First-principles data

crystal; space group; method; result
monoclinic ordered Sn0.5Si0.5O2; P2, monoclinic; SevenNet-l3i5 (machine-learned potential); "unit cell volume 285.6 Å³; number of atoms in the cell 18"
tetragonal BaMgAl; P4/nmm, tetragonal; DFT-r2SCAN; "unit cell volume 195.0 Å³; number of atoms in the cell 6"
HfZr3S8; I-42m; DFT-PBEsol; "unit cell volume 481.8 Å³; number of atoms in the cell 24; volume per atom 20.07 Å³"
trigonal Ge2SnS3Se3; P3m1, trigonal; rVV10; unit cell volume (Z = 1) 208.7 Å³
Nb2AuAl3; P63/mmc; DFT-r2SCAN; "unit cell volume (12 atoms) 191.8 Å³; volume per atom 15.98 Å³"
tetragonal Li3In; I4/mmm, tetragonal; DFT-HSE06; "unit cell volume 146.6 Å³; number of formula units Z 2"
trigonal Mg3Zn3Se5Te; P3m1, trigonal; DFT (LDA); "unit cell volume (12 atoms) 297.1 Å³; volume per atom 24.76 Å³"
tetragonal CdIn2GeN4; I-42m, tetragonal; rSCAN; "unit cell volume 229.2 Å³; number of atoms in the cell 16"